DFT results

## CuSc2Ti5O14 in P-1, (01-2) surface, on: cation
r2SCAN+U results
energy change upon CO adsorption on a metal or metalloid ion: -0.59 eV